Computed values

Nb7Ru in I4/mmm was studied in DFT-r2SCAN, where its cell volume per atom equals 17.3 A^3/atom.